La2Ru4ZnSi3 (P-4m2, no. 115) / r²SCAN / calculated band gap 0.00 eV
KNa2AuS2 (Pnnm, no. 58) / r²SCAN+rVV10 / mean Bader effective charge QB of K 0.78 e / mean Bader effective charge QB of Na 0.85 e / mean Bader effective charge QB of Au -0.17 e / mean Bader effective charge QB of S -1.15 e
C12H12Br2CdN2O2 (P-1, no. 2) / r²SCAN+rVV10 shifted to the HSE06 gap / refractive index in the long-wavelength limit 1.88 / high-frequency relative permittivity 3.53 / real part of the complex refractive index at 589 nm 1.94 / zero-frequency electronic birefringence Δn(0) 0.353 / birefringence Δn at 589 nm 0.426 / Abbe number 18
ScAl7N8 (Cm), Zr on Sc's site, in the growth that favours it most / r²SCAN with HSE06 band edges (remark: further charges may be stable) / ΔEf(q = +1) with the Fermi energy at the VBM -2.28 eV / ΔEf(q = -1) with the Fermi energy at the VBM 8.10 eV